Simulation summary

With r2SCAN, we obtain for CaMn2As2 [P-3m1] (at 300 K) a median free path (heat carriers) of 28 nm, a median speed (heat carriers) of 2.4 km/s and a median lifetime (heat carriers) of 11 ps.
Calculations on yttrium pentaphosphate [C2/c] (T = 600 K) with r2SCAN yield a median free path (heat carriers) of 9.7 nm, a median speed (heat carriers) of 3.1 km/s and a median lifetime (heat carriers) of 2.6 ps.
Calculations on Be1 Cu2 Sn1 Te4 [I-4] (T = 600 K) with r²SCAN+rVV10 yield a median free path (heat carriers) of 64 nm, a median speed (heat carriers) of 1.9 km/s and a median lifetime (heat carriers) of 26 ps.
Calculations on Al1 Ge1 Re1 [I4mm] (T = 300 K) with r2SCAN yield a median free path (heat carriers) of 58 nm, a median speed (heat carriers) of 3.0 km/s and a median lifetime (heat carriers) of 19 ps.
With r²SCAN+U, we obtain for Ag1 Co2 F6 [P-1] (T = 300 K) a median free path (heat carriers) of 10 nm, a median speed (heat carriers) of 2.1 km/s and a median lifetime (heat carriers) of 4.3 ps.
With r2SCAN, we obtain for cristobalite-type boron arsenate [I-4] (T = 600 K) a median free path (heat carriers) of 29 nm, a median speed (heat carriers) of 4.0 km/s and a median lifetime (heat carriers) of 7.4 ps.
With r2SCAN, we obtain for dibarium trisilicate [P21] (T = 600 K) a median free path (heat carriers) of 5.1 nm, a median speed (heat carriers) of 2.3 km/s and a median lifetime (heat carriers) of 2.0 ps.
Calculations on Cr1 Mn5 O12 [C2/m] (T = 600 K) with r²SCAN+U+rVV10 yield a median free path (heat carriers) of 22 nm, a median speed (heat carriers) of 5.1 km/s and a median lifetime (heat carriers) of 4.0 ps.
Calculations on Al1 Cd1 La3 S7 [P63] (T = 300 K) with r2SCAN yield a median free path (heat carriers) of 51 nm, a median speed (heat carriers) of 2.4 km/s and a median lifetime (heat carriers) of 15 ps.
With r2SCAN, we obtain for Hf2 Ni1 S4 [Cm] (T = 300 K) a median free path (heat carriers) of 110 nm, a median speed (heat carriers) of 2.5 km/s and a median lifetime (heat carriers) of 35 ps.
Calculations on Cu2GaAlSe4 [I-42m] (at 600 K) with r2SCAN yield a median free path (heat carriers) of 74 nm, a median speed (heat carriers) of 2.4 km/s and a median lifetime (heat carriers) of 25 ps.
With r2SCAN, we obtain for Sr2MnZrS5 [Cmc21] (at 600 K) a median free path (heat carriers) of 4.5 nm, a median speed (heat carriers) of 2.0 km/s and a median lifetime (heat carriers) of 2.5 ps.